titanyl sulfate (C2/c, no. 15) / DFT (r2SCAN) / conventional cell volume (56 atoms) 670.9 Å³
CoFeTa2TiGeC3 (P4mm, no. 99) / DFT-PBEsol / conventional cell volume (Z = 1) 99.18 Å³
Sc2IrPt3 intermetallic (R-3m, no. 166) / hybrid DFT (HSE06) / conventional cell volume (hexagonal axes) 307.7 Å³ / number of formula units Z 3 / volume per atom 17.09 Å³
CsNa2As (Fm-3m) / AM05 / conventional cell volume (16 atoms) 462.0 Å³ / volume per atom 28.87 Å³
rhodium tin fluoride RhSnF7 (Imma, no. 74) / DFT (r2SCAN) / conventional cell volume 540.4 Å³ / number of formula units Z 4 / volume per atom 15.01 Å³
La2Rh4Sn3Ge (P-4m2) / DFT (r2SCAN) / conventional cell volume 211.3 Å³ / number of atoms in the cell 10 / volume per atom 21.13 Å³
sodium palladium carbide Na2PdC2 (P-3m1, no. 164) / DFT-PBEsol / conventional cell volume 89.72 Å³ / number of formula units Z 1
barium tetrafluorostannate (P4/nmm, no. 129) / PET-OMat-S+D3(BJ) (machine-learned potential) / conventional cell volume (Z = 2) 209.5 Å³
rubidium strontium cadmium oxide Rb2SrCd2O4 (C2/m, no. 12) / OFR2 / conventional cell volume (18 atoms) 353.4 Å³ / volume per atom 19.63 Å³
WZnAl2 intermetallic (I4/mmm, no. 139) / PET-OMAD-S (machine-learned potential) / conventional cell volume 116.0 Å³ / number of atoms in the cell 8
platinum iridium silicide PtIrSi (Pm, no. 6) / RPBE / conventional cell volume 134.2 Å³ / number of atoms in the cell 9
rubidium lithium thorium oxide Rb2Li2ThO4 (C2/m, no. 12) / hybrid DFT (HSE06) / conventional cell volume 309.3 Å³ / number of atoms in the cell 18
titanium indium nitride Ti2InN (R3m, no. 160) / DFT (r2SCAN) / conventional cell volume (hexagonal axes, 12 atoms) 171.7 Å³ / volume per atom 14.31 Å³
Sc2MgPt3 intermetallic (P4/mmm, no. 123) / DFT (r2SCAN) / conventional cell volume (Z = 1) 102.2 Å³
TaRh2B4 (Immm) / AM05 / conventional cell volume (Z = 2) 130.8 Å³
MgCdWGeO6 (R3) / DFT-PBEsol / conventional cell volume (hexagonal axes, 30 atoms) 369.6 Å³ / volume per atom 12.32 Å³
Y6Ga2Al intermetallic (Immm, no. 71) / DFT (r2SCAN) / conventional cell volume (Z = 4) 979.9 Å³
niobium tribromide (P-1, no. 2) / r2SCAN+rVV10 / conventional cell volume 217.8 Å³ / number of atoms in the cell 8
cadmium beryllium selenide Cd5BeSe6 (P-3m1, no. 164) / PET-OMAD-S (machine-learned potential) / conventional cell volume (Z = 1) 251.8 Å³
TiNbPd8 intermetallic (P4/m, no. 83) / HISS / conventional cell volume 149.7 Å³ / number of formula units Z 1
tantalum vanadium boride TaVB (Pnma, no. 62) / DFT (r2SCAN) / conventional cell volume 143.6 Å³ / number of atoms in the cell 12
SbIO5 (C2/c, no. 15) / hybrid DFT (HSE06) / conventional cell volume (Z = 4) 378.6 Å³ / volume per atom 13.52 Å³
indium niobium ruthenium sulfide InNbRuS5 (P1, no. 1) / r2SCAN+rVV10 / conventional cell volume 1264 Å³ / number of atoms in the cell 64
SrMnGa3 intermetallic (Pm-3m, no. 221) / DFT (r2SCAN) / conventional cell volume (Z = 1) 105.8 Å³
monoclinic ScOF (P21/c) / PET-OMat-S+D3(BJ) (machine-learned potential) / conventional cell volume (Z = 4) 138.6 Å³
Ta2W3N6 (P63/mcm) / DFT (r2SCAN) / conventional cell volume (22 atoms) 239.8 Å³
HfAu5Al intermetallic (P4/mmm, no. 123) / SevenNet-0 (machine-learned potential) (remark: doubtful: it relaxed to a cell whose proportions differ from the given one's by over 8%) / conventional cell volume (Z = 1) 130.0 Å³
cesium monoantimonide (I4/mmm, no. 139) / r2SCAN+rVV10 / conventional cell volume 670.1 Å³ / number of formula units Z 8 / volume per atom 41.88 Å³
scandium indium oxide ScIn3O6 (R3, no. 146) / PW91 / conventional cell volume (hexagonal axes, 30 atoms) 384.2 Å³ / volume per atom 12.81 Å³
Ti4Ru intermetallic (R-3m, no. 166) / DFT-PBEsol / conventional cell volume (hexagonal axes) 231.2 Å³ / number of formula units Z 3
calcium carbonate (C2/m, no. 12) / HISS+SOC / conventional cell volume (20 atoms) 236.8 Å³
scandium aluminum nitride ScAlN2 (P3m1, no. 156) / DFT-PBEsol / conventional cell volume 48.93 Å³ / number of formula units Z 1 / volume per atom 12.23 Å³